At the r2SCAN level, SnIrY in Pnma, orthorhombic shows a volume of 21.2 Å³ per atom.

According to r2SCAN, AlFeGe2 in Pmma, orthorhombic has a volume of 18.5 Å³ per atom.

According to r2SCAN, ordered LiHf0.5Ti0.5RhGe in P-4m2, tetragonal has a volume of 14.2 Å³ per atom.

According to r2SCAN+rVV10, Bi4Ti in P4/mcc, tetragonal has a volume of 29.2 Å³ per atom.

At the r2SCAN level, Sr2SeTe in R-3m shows a volume of 34.2 Å³ per atom.

According to SevenNet-l3i5 (machine-learned potential), Ru2BaGe2 in Fddd, orthorhombic (1.5 GPa) has a volume of 21.7 Å³ per atom.

At the r2SCAN+SOC level, IrAg5 in Cmmm shows a volume of 16.6 Å³ per atom.

According to r2SCAN+U, PdCoLa2O6 in R-3, rhombohedral has a volume of 12.3 Å³ per atom.

At the PBEsol level, TlSe-type In0.5Ga0.5Se (+1.2% equibiaxial strain in (001)) shows a volume of 25.0 Å³ per atom.

According to r2SCAN, BaCa2RhO5 in Immm has a volume of 13.8 Å³ per atom.

At the PBEsol level, Pd3Se4 in C2/m, monoclinic ([100] axis strained uniaxially by -0.5%) shows a volume of 18.9 Å³ per atom.

According to r2SCAN, Ti5CrFe4 in P4/mmm has a volume of 13.0 Å³ per atom.

At the r2SCAN+rVV10 level, Bi2Sb2S3 in R-3m, rhombohedral shows a volume of 27.7 Å³ per atom.

At the AM05 level, Sn2GePb9 in P3m1, trigonal shows a volume of 38.7 Å³ per atom.

At the r2SCAN+U level, Ti3Mn5Ca8O24 in P4/mmm, tetragonal shows a volume of 10.8 Å³ per atom.

At the PBEsol+D3 level, CaGeF6 in R-3 shows a volume of 13.1 Å³ per atom.

At the vdW-DF2 level, Nb8Cu in I4/mmm shows a volume of 18.7 Å³ per atom.

According to LDA, Ti3S2Se3Te in P3m1 has a volume of 20.3 Å³ per atom.

According to r2SCAN, NbCuF6 in Fm-3m, cubic has a volume of 16.8 Å³ per atom.

At the r2SCAN level, FeNiLaCaO6 in Pc, monoclinic shows a volume of 11.0 Å³ per atom.

At the PBEsol level, InZnTi4O2 in P-6m2, hexagonal (-1.2% equibiaxial strain in (10-10)) shows a volume of 13.2 Å³ per atom.

According to SCAN+rVV10, BiSF in P63mc, hexagonal has a volume of 21.2 Å³ per atom.

According to SevenNet-0 (machine-learned potential), Mn2BaPAs in I4mm, tetragonal has a volume of 19.6 Å³ per atom.

According to PBEsol, Hf4AlC2As in P-6m2 has a volume of 15.9 Å³ per atom.